- SrCe2N3 (space group P63/mmc): r2SCAN meta-GGA ΔE_hull 13 meV/atom, cohesion energy 5.50 eV/atom, total density of states (TDOS) at EF 0.76 per eV per atom, γ_band 10.74 mJ/(mol K²), D_calc 6.67 g/cm3
- Sn5AsTe4 (space group I4/mmm): r²SCAN+rVV10 ΔE_hull 45 meV/atom, cohesion energy 3.24 eV/atom, total density of states (TDOS) at EF 0.37 per eV per atom, γ_band 8.8 mJ/(mol K²), D_calc 6.54 g/cm3, DFT+SOC formation energy -0.190 eV/atom
- PtRh5Ni6 (space group Immm): r2SCAN meta-GGA ΔE_hull 38 meV/atom, cohesion energy 5.06 eV/atom, total density of states (TDOS) at EF 1.04 per eV per atom, γ_band 29.3 mJ/(mol K²), D_calc 11.69 g/cm3, DFT+SOC formation energy 0.008 eV/atom
- (Ta2O5)0.471(HfO2)0.529 glass: r²SCAN+rVV10 (remark: a learned potential made the glass) vibrational entropy S_vib at 300 K 2.49 k_B per atom, zero-point energy per atom 70.5 meV/atom
- La3Au4Ga2 (space group C2/m): r2SCAN meta-GGA ΔE_hull 17 meV/atom, cohesion energy 4.34 eV/atom, total density of states (TDOS) at EF 0.72 per eV per atom, γ_band 15.39 mJ/(mol K²), D_calc 10.47 g/cm3, DFT+SOC formation energy -0.907 eV/atom
- Ni4Cu3AgO12 (space group Im-3): r²SCAN+U ΔE_hull 96 meV/atom, total density of states (TDOS) at EF 0.63 per eV per atom, γ_band 29.8 mJ/(mol K²), D_calc 6.49 g/cm3
- SnPt6Rh (space group P4/mmm): r2SCAN meta-GGA ΔE_hull 51 meV/atom, cohesion energy 5.51 eV/atom, total density of states (TDOS) at EF 0.97 per eV per atom, γ_band 18.32 mJ/(mol K²), D_calc 18.44 g/cm3, DFT+SOC formation energy -0.140 eV/atom
- IrRhHfMg (space group F-43m): r2SCAN meta-GGA ΔE_hull 0.0 meV/atom, cohesion energy 6.08 eV/atom, total density of states (TDOS) at EF 0.14 per eV per atom, γ_band 1.32 mJ/(mol K²), D_calc 12.98 g/cm3, DFT+SOC formation energy -0.912 eV/atom
- β-SrCN2: GGA-PBEsol lowest ω_opt(Γ) (< 0 if imaginary) 202.9 cm⁻¹, orientation-averaged linear thermal expansion coefficient αL(300 K) 8.046 ×10⁻⁶ K⁻¹, basal-plane linear expansion coefficient α⊥ at 300 K 12.80 ×10⁻⁶ K⁻¹, Gruneisen gamma at 300 K 0.835, Cp (300 K) 70.88 J/(mol K), entropy at 298.15 K 86.32 J/(mol K)
- Co5Cu (space group Amm2): r2SCAN meta-GGA ΔE_hull 76 meV/atom, cohesion energy 4.51 eV/atom, total density of states (TDOS) at EF 0.68 per eV per atom, γ_band 9.60 mJ/(mol K²), D_calc 9.18 g/cm3
- orthorhombic NiGe (space group Pnma), +2.25% shear strain between [010] and [100]: PBEsol+DMFT γel 1.432 mJ/(mol K²)
- GaZn2Rh4Zr (space group P4/mmm): r2SCAN meta-GGA ΔE_hull 0.0 meV/atom, cohesion energy 4.94 eV/atom, total density of states (TDOS) at EF 0.23 per eV per atom, γ_band 4.24 mJ/(mol K²), D_calc 10.2 g/cm3